Crystal; Symmetry; Theory; Remark; Result
magnesium cyanamide; P63/mmc; OFR2; -; "volume of the unit cell 85.95 Å³; number of formula units Z 2"
Sr2Ti2SnO8; C2/m; PBEsol; -; "volume of the unit cell 358.4 Å³; number of atoms in the cell 26; volume per atom 13.78 Å³"
TiIn3; I4/mmm; PET-OMat-S (machine-learned potential); -; "volume of the unit cell 172.8 Å³; number of formula units Z 2"
rock-salt yttrium monosulfide; -; RPBE; -; "volume of the unit cell 172.9 Å³; number of atoms in the cell 8; volume per atom 21.61 Å³"
Mg3Y2CuAu; Amm2; r2SCAN+rVV10; -; volume of the unit cell (14 atoms) 321.7 Å³
Y2FeS5; P21/c; r2SCAN+rVV10; -; "volume of the unit cell 645.1 Å³; number of atoms in the cell 32"
Li2MgCd; Fm-3m; HSE06; -; "volume of the unit cell 299.4 Å³; number of formula units Z 4"
Au4Al3; I4/mmm; r2SCAN; -; volume of the unit cell (14 atoms) 229.7 Å³
PoCO3; R3m; rev-vdW-DF2; -; volume of the unit cell (hexagonal axes, 15 atoms) 229.3 Å³
LaBiO2Cl2; P4mm; r2SCAN; -; "volume of the unit cell 115.4 Å³; number of formula units Z 1"
tetragonal Ba122; I4/mmm; PBE; doubtful; "volume of the unit cell 197.7 Å³; number of atoms in the cell 10; volume per atom 19.77 Å³"
LiAlSe2; Aem2; r2SCAN; -; "volume of the unit cell 743.8 Å³; number of atoms in the cell 32"
Hf3Ti9Sn3C8As3; Pm; r2SCAN; -; "volume of the unit cell (Z = 1) 376.2 Å³; volume per atom 14.47 Å³"
SrPdCd4; P-6m2; PET-OMat-S (machine-learned potential); -; "volume of the unit cell 146.3 Å³; number of formula units Z 1; volume per atom 24.39 Å³"
In2GaAlSe6; P-6m2; PBE; -; "volume of the unit cell (10 atoms) 254.2 Å³; volume per atom 25.42 Å³"
CdAlBiTe; R3m; r2SCAN; -; volume of the unit cell (hexagonal axes, 12 atoms) 402.5 Å³
Mg3Sr; Fm-3m; r2SCAN; -; volume of the unit cell (Z = 4) 450.8 Å³
PtNi3Ge2; P4mm; PET-OMat-S (machine-learned potential); -; volume of the unit cell (6 atoms) 79.61 Å³
Mg2NiIrO6; R3; r2SCAN+U; -; "volume of the unit cell (hexagonal axes, Z = 3) 307.5 Å³; volume per atom 10.25 Å³"
In4GaAs3N2; C2/m; PBEsol; -; "volume of the unit cell 365.5 Å³; number of formula units Z 2"
Tl6CoO4; P42/nmc; PBE+U; -; "volume of the unit cell 598.6 Å³; number of formula units Z 2"
TaSe5; Cmcm; rev-vdW-DF2; -; "volume of the unit cell 593.8 Å³; number of atoms in the cell 24"
Cd4O3S; I-42m; r2SCAN; -; "volume of the unit cell 289.9 Å³; number of atoms in the cell 16"
ZrFe4Ga; F-43m; r2SCAN; -; volume of the unit cell (24 atoms) 329.5 Å³